Computed values

formula & space group & case & functional & remark & lower limit of the stable charge-state range [e] \\
\hline
InGaZnO$_4$ & #10 & indium–oxygen divacancy (Va$_{In}$–Va$_{O}$), alloy in an ordered configuration & HSE & shallow levels aren't counted & -1 \\
monoclinic ZrO2 & P21/c & Ge on Zr's site next to Sc on Zr's site & HSE & shallow levels aren't counted & -3 \\
h-BN & - & B-Mg pair (B$_{N}$–Mg$_{B}$) & HSE & B_N–Mg_B(-3) has rearranged away from the named sites; B_N–Mg_B(-3) may not be converged; shallow levels aren't counted & -3 \\
beta-Si$_3$N$_4$ & - & P-vacancy pair (P$_{Si}$–Va$_{Si}$) & HSE & P_Si–v_Si(-5) may not be converged; P_Si–v_Si can rearrange into a lower defect; shallow levels aren't counted & -5 \\